Calculated properties

crystal  symmetry  method  remark  result
ZnPdCa  Pnma  DFT-r2SCAN  -  cell volume 239.3 Å³; number of atoms in the cell 12
TiBaO2S  P4/mmm  PBE+U  -  unit cell volume 84.08 Å³; number of formula units Z 1
FeI2  P-3m1  PBE+D3  D3 may have made this false  volume of the unit cell (3 atoms) 89.82 Å³
Sn3InY2  Cmmm  DFT-r2SCAN  -  cell volume (Z = 2) 310.6 Å³; volume per atom 25.88 Å³
CaAg4Sb2  R-3m  DFT-r2SCAN  -  unit-cell volume (hexagonal axes, 21 atoms) 469.6 Å³; volume per atom 22.36 Å³
Al4Cu3Pt  P4/mmm  DFT-PBEsol  -  volume of the unit cell 106.7 Å³; number of atoms in the cell 8
Zn2Cu2La  I4/mmm  DFT-r2SCAN  -  cell volume (Z = 2) 181.5 Å³
Al6Cu2RhPt3  I4mm  r2SCAN+D3(BJ)  -  unit cell volume (Z = 2) 324.8 Å³
W6Sc2CsSi6N18  C2/m  DFT-r2SCAN  -  unit cell volume (66 atoms) 825.7 Å³
Sr3AgIn  Cmcm  r2SCAN+D3(BJ)-ATM  -  unit cell volume 714.4 Å³; number of formula units Z 4
Ca2In3GaB4O14  R3  DFT-PBEsol  -  unit cell volume (hexagonal axes, 72 atoms) 1093 Å³
In4AuCu  P4/mmm  optB88-vdW  -  cell volume V 140.2 Å³; number of formula units Z 1